DFT results

Zr3GeCN (P-3m1)
functional: r2SCAN
DOS at the Fermi level: 0.32 per eV per atom

Ta2AlB (P63/mmc)
functional: r2SCAN
DOS at the Fermi level: 0.24 per eV per atom

CoGa2 (I4/mmm)
functional: r2SCAN
DOS at the Fermi level: 0.39 per eV per atom

Y3Cu4Ag2 (C2/m)
functional: r2SCAN
DOS at the Fermi level: 0.59 per eV per atom

Sc5Bi2 (Cmcm, orthorhombic)
functional: r2SCAN
DOS at the Fermi level: 0.85 per eV per atom

HfZr3C2Sb2 (P3m1, trigonal)
functional: r2SCAN
DOS at the Fermi level: 0.48 per eV per atom

CaFe4Sn6 (I-42m, tetragonal)
functional: r2SCAN
DOS at the Fermi level: 0.51 per eV per atom

anti-Th3P4-type Y4Sb3
functional: r2SCAN+rVV10
DOS at the Fermi level: 0.62 per eV per atom

Ba2ScGeS5 (Cmc2_1, orthorhombic)
functional: r2SCAN+rVV10
DOS at the Fermi level: 0.042 per eV per atom

Sc6ZnAl3 (P2_1/m, monoclinic)
functional: r2SCAN
DOS at the Fermi level: 0.76 per eV per atom

AgBiNiTe3 (Pnma)
functional: r2SCAN+rVV10
DOS at the Fermi level: 0.22 per eV per atom

ScMgPd (Cmcm, orthorhombic)
functional: r2SCAN
DOS at the Fermi level: 0.68 per eV per atom

CoIr (C2/m)
functional: r2SCAN
DOS at the Fermi level: 1.01 per eV per atom

La2AuGa10 (I4/mmm)
functional: r2SCAN
DOS at the Fermi level: 0.25 per eV per atom

InVO2 (C2/m, monoclinic)
functional: r2SCAN+U
DOS at the Fermi level: 0.055 per eV per atom

CaCu2AlS4 (I-42m)
functional: r2SCAN
DOS at the Fermi level: 0.33 per eV per atom